KB2TaO6 (R-3, #148) by PBEsol → unit cell volume (hexagonal axes) 377.5 Å³, number of formula units Z 3, volume per atom 12.58 Å³
HfTaWN3 (P3m1) by MS2 → unit cell volume 63.59 Å³, number of formula units Z 1
Hf4ZrC5 (I4/m) by r2SCAN → unit cell volume 252.2 Å³, number of atoms in the cell 20
In3GaN4 (Cm) by r2SCAN → unit cell volume (16 atoms) 231.5 Å³, volume per atom 14.47 Å³